| Compound | Symmetry | Functional | Result | experiment |
|---|---|---|---|---|
| YCrMoO₆ | P3̄1c, #163 | r2SCAN+U | magnetisation 0.32 T | - |
| LiO₂ | P2₁/c, #14 | DFT (r2SCAN) | magnetisation 0.37 T; spin polarisation at Fermi level -100 % | - |
| Sc₄V₂Sn₃C₃ | C2/c, #15 | DFT (r2SCAN) | magnetisation 0.061 T; spin polarisation at Fermi level 12 % | - |
| Mn₂OF₃ | Imma, #74 | r2SCAN+U | magnetisation 1.46 T | - |
| ScTiSi | P6̄2m, #189 | DFT (r2SCAN) | magnetisation 0.23 T; spin polarisation at Fermi level -37 % | - |
| Fe₃Co | P4/mmm, #123 | DFT (r2SCAN) | magnetisation 2.48 T; spin polarisation at Fermi level -18 % | Fe3Co (phase not stated): saturation magnetisation 2.504 T (298 K) |
| Ni₁₃Al₄Sb₂Si₂O₂₈ | C2/m, #12 | r2SCAN+U | magnetisation 0.32 T | - |
| YSc₃Ga₂ | Immm, #71 | DFT (r2SCAN) | magnetisation 0.11 T; spin polarisation at Fermi level -1 % | - |